| Compound | Space group | Method | Shortest Zn–O distance [Å] | Shortest Mg–O distance [Å] | Shortest Sr–O distance [Å] |
|---|---|---|---|---|---|
| SrMg30ZnO32 | P4/mmm | DFT (r2SCAN) | 1.94 | 1.96 | 2.29 |